First-principles data

With r2SCAN meta-GGA, we obtain for Sc4ZnGa (P21/m) a permittivity at 633 nm (ε1) of -1.2 and a permittivity at 633 nm (ε2) of 17.
Calculations on HfTiAs2 (P-3m1) with r2SCAN meta-GGA yield a unscreened plasma energy of free electrons of 3.58 eV, a least unscreened plasma energy over polarisations of 3.13 eV, a lowest plasmon of 19.49 eV, a sunlight absorbed by an opaque piece of 51 %, a daylight through a 10 nm film of 36 % and a width of hyperbolic range of 0.00 eV.